Computed values

Formula	Space group	Functional	Colour CIELAB (L*)	Colour CIELAB (a*)	Colour CIELAB (b*)	Colour CIELAB (C*)
Sc2AgSn	Fm-3m	DFT (r2SCAN)	72	4	3	5
Y2PtAu3	Pmm2	DFT (r2SCAN)	72	13	7	15
LaPd6B	R-3m	DFT (r2SCAN)	74	4	1	4
MgZr2Ge2	P4/mbm	DFT (r2SCAN)	75	0.00	1	1
Y2NiAlSi	Imm2	DFT (r2SCAN)	77	4	5	6
Hf2PtGe2	C2/m	DFT (r2SCAN)	76	0.00	-1	1
In6GaBi2	C2/m	r2SCAN+rVV10	92	0.00	1	1
Sc5Pd2	Ibam	DFT (r2SCAN)	75	1	6	6
CaAu2	P6/mmm	DFT (r2SCAN)	79	-10	10	14
ScAu2In	P4/mmm	DFT (r2SCAN)	79	2	4	5
Y6Ru2In	Immm	DFT (r2SCAN)	79	-2	1	2
LaMg8Ni4	I4/mmm	DFT (r2SCAN)	80	0.00	-6	6
Sc6CoAl2	P-62m	DFT (r2SCAN)	74	3	1	3
Sc3ZrTi2N6	C2/m	DFT (r2SCAN)	50	16	0.00	16
La2SnBi6	C2/m	r2SCAN+rVV10	83	0.00	0.00	0.00
Ba4RhCuZn2	P-6m2	r2SCAN+rVV10	77	0.00	1	1